| crystal | space group | method | result |
|---|---|---|---|
| GaN | Fmm2 | rev-vdW-DF2 | cell volume 110.1 Å³; number of formula units Z 4; volume per atom 13.76 Å³ |
| TlTe | Fm-3m | DFT (r2SCAN) | cell volume 260.6 Å³; number of atoms in the cell 8; volume per atom 32.58 Å³ |
| In2AlP3 | Imm2 | hybrid DFT (HSE06) | cell volume 285.4 Å³; number of formula units Z 2 |
| In6PSb5 | C222 | DFT (LDA) | cell volume (24 atoms) 770.4 Å³; volume per atom 32.10 Å³ |
| Fe2PtPd | Pmmm | PET-OMat-S (machine-learned potential) | cell volume (4 atoms) 52.40 Å³ |
| Mg8WO4(SO4)7 | Cm | r2SCAN0 | cell volume (Z = 2) 1070 Å³ |
| Ca2CdIn | P4/mmm | DFT (r2SCAN) | cell volume 111.9 Å³; number of atoms in the cell 4 |
| AgHg3BiO6 | R-3c | SCAN+rVV10 | cell volume (hexagonal axes) 1044 Å³; number of formula units Z 6 |
| NbZr2C2 | Immm | hybrid DFT (HSE06) | cell volume 145.4 Å³; number of atoms in the cell 10; volume per atom 14.54 Å³ |
| In7RhAs8S32 | I-4 | r2SCAN+rVV10 | cell volume (Z = 2) 2405 Å³; volume per atom 25.05 Å³ |
| CdSnGe2O7 | C2 | DFT-PBE | cell volume 295.7 Å³; number of formula units Z 2 |
| Zn3SSeTe | Imm2 | Stillinger-Weber (force field) | cell volume (Z = 2) 286.1 Å³ |
| Cr3Si-type Nb3Al | - | DFT-PBEsol | cell volume (Z = 2) 136.1 Å³ |
| Sm4RhSn4 | Pnma | DFT (r2SCAN) | cell volume 947.2 Å³; number of atoms in the cell 36 |
| arcanite (K2SO4) | - | DFT (r2SCAN) | cell volume 429.0 Å³; number of formula units Z 4 |
| MgScTe2I | P2/m | DFT-PBE | cell volume (Z = 1) 156.4 Å³ |
| PtCoO2 | R-3m | PET-OMat-S (machine-learned potential) | cell volume (hexagonal axes, 12 atoms) 125.9 Å³ |
| SrPbFeOsO6 | P1 | DFT (r2SCAN) | cell volume (10 atoms) 122.9 Å³ |
| In2Ga2As3P | R3m | DFT-PBEsol | cell volume (hexagonal axes) 600.5 Å³; number of formula units Z 3; volume per atom 25.02 Å³ |
| BaMgAg2 | R-3m | DFT (r2SCAN) | cell volume (hexagonal axes) 343.6 Å³; number of formula units Z 3 |
| PbGe2Si2 | Imm2 | DFT (r2SCAN) | cell volume 494.8 Å³; number of formula units Z 4; volume per atom 24.74 Å³ |
| Sr2Ru3O8 | C2/m | DFT (r2SCAN) | cell volume (26 atoms) 359.6 Å³ |
| MoNiSi | F-43m | DFT-PBE | cell volume (Z = 4) 175.9 Å³; volume per atom 14.66 Å³ |
| In4Al2PN5 | P3m1 | DFT-PBEsol | cell volume (12 atoms) 180.9 Å³ |
| LiIrZn2 | Fm-3m | DFT (r2SCAN) | cell volume (16 atoms) 213.8 Å³ |
| MoNi3 | Pm-3n | DFT-PBEsol | cell volume (Z = 2) 93.15 Å³; volume per atom 11.64 Å³ |
| Sr3Cu2O5 | Immm | DFT (r2SCAN) | cell volume 279.0 Å³; number of formula units Z 2 |
| Zr2GeSiO8 | I-4 | DFT-PBEsol | cell volume 242.5 Å³; number of atoms in the cell 24; volume per atom 10.10 Å³ |
| fluorite-type SrBr2 | - | PET-OMAD-S+D3(BJ) (machine-learned potential) | cell volume (Z = 4) 373.9 Å³ |
| Fr2CuCl5 | P4/mmm | DFT-PBEsol | cell volume 259.9 Å³; number of formula units Z 1; volume per atom 32.49 Å³ |
| Hf3Zr4C2N5 | I4mm | DFT-PBEsol | cell volume (28 atoms) 332.3 Å³; volume per atom 11.87 Å³ |
| Bi2SbAu3F18 | Immm | PET-MAD-S 1.6 (machine-learned potential) | cell volume (48 atoms) 1015 Å³ |